We ran r2SCAN+U on ScMo2O6 (#4) and found that its distance to the next valence band of its spin is 0.10 eV.
We ran r2SCAN+U on Fe3OF5 (#31) and found that its distance to the next valence band of its spin is 0.21 eV.
We ran r²SCAN on CsBaPuO4 (#107) and found that its distance to the next valence band of its spin is 0.24 eV.
We ran r2SCAN+U+rVV10 on K2GaTiCl6 (#2) and found that its distance to the next valence band of its spin is 0.27 eV.